DFT results

| Formula | Functional | Remark | Added stack thickness Δt [Å] | (E − E_crystalline oxide) per cation [eV] |
|---|---|---|---|---|
| amorphous SiO2/HfO2 with a mixed-oxide dipole layer (50% V, 50% Zr) | r2SCAN | a learned potential made the glass | 3.17 | 0.081 |